Computed values

With r2SCAN+rVV10, we obtain for CsCu4Se3 (P4/mmm) an electronic DOS in a window of about ±0.2 eV centered on the Fermi energy of 0.447 states/eV per atom.

With PBEsol, we obtain for rock-salt HfC (Fm-3m, no. 225) (pressure: 8 GPa) an electronic DOS in a window of about ±0.2 eV centered on the Fermi energy of 0.144 states/eV per atom, a ħω_p (directional average) of 3.539 eV and a direction-averaged ρλ of 27.53 10⁻¹⁶ Ω m².

With optB88-vdW, we obtain for L12 LuPt3 (Pm-3m, no. 221) an electronic DOS in a window of about ±0.2 eV centered on the Fermi energy of 0.729 states/eV per atom and an average vF of 3.850 10⁵ m/s.

With AM05, we obtain for Heusler NbRu2Al (pressure: 9 GPa) an electronic DOS in a window of about ±0.2 eV centered on the Fermi energy of 0.091 states/eV per atom.

Calculations on W2Al3 (I4/mmm) with LDA yield an electronic DOS in a window of about ±0.2 eV centered on the Fermi energy of 0.480 states/eV per atom.

Calculations on BaAu2S2 (I4/mmm, no. 139) with PBEsol yield an electronic DOS in a window of about ±0.2 eV centered on the Fermi energy of 0.041 states/eV per atom.

With LDA, we obtain for the L12 Zr3Al (1 1 1) surface (d_slab = 5.0 Å) an electronic DOS in a window of about ±0.2 eV centered on the Fermi energy of 1.968 states/eV per atom.

With r2SCAN, we obtain for delta-Al3Ni2 (P-3m1, no. 164) (pressure: 4 GPa) an electronic DOS in a window of about ±0.2 eV centered on the Fermi energy of 0.231 states/eV per atom, a ħω_p (directional average) of 5.448 eV, an ab-plane unscreened plasma frequency of 5.860 eV, a bare c-axis plasma frequency ωp,c of 4.512 eV, a direction-averaged ρλ of 14.04 10⁻¹⁶ Ω m² and a basal-plane ρλ of 12.09 10⁻¹⁶ Ω m².

Calculations on inverse perovskite Sc3AlC (constrained to the Sc3PbC lattice) with MS2 yield an electronic DOS in a window of about ±0.2 eV centered on the Fermi energy of 0.137 states/eV per atom.

Calculations on W2CSi (Pmm2, no. 25) with r2SCAN yield an electronic DOS in a window of about ±0.2 eV centered on the Fermi energy of 0.466 states/eV per atom, an average vF of 3.450 10⁵ m/s, a ħω_p (directional average) of 3.738 eV and a direction-averaged ρλ of 14.86 10⁻¹⁶ Ω m².

With PBE+rVV10L, we obtain for TiTaW2 (P4/mmm, no. 123) an electronic DOS in a window of about ±0.2 eV centered on the Fermi energy of 1.232 states/eV per atom and an average vF of 4.761 10⁵ m/s.

With SCC-DFTB (tight binding), we obtain for face-centered cubic Ag (ε_biax = -2% in the (001) plane) an electronic DOS in a window of about ±0.2 eV centered on the Fermi energy of 0.337 states/eV per atom, an average vF of 11.68 10⁵ m/s, an E(ε) − E(0) of 0.540 meV/atom and an average in-plane normal stress (+ tensile, − compressive) of -0.563 GPa.